DFT results

r2SCAN run on MgLaNi2In2 in P-3m1 finished: volume of the conventional unit cell (Z = 1) = 124.1 Å³, volume per atom = 20.68 Å³
r2SCAN+rVV10 run on Ge(SO4)(SeO3) in P-3 finished: volume of the conventional unit cell (20 atoms) = 245.2 Å³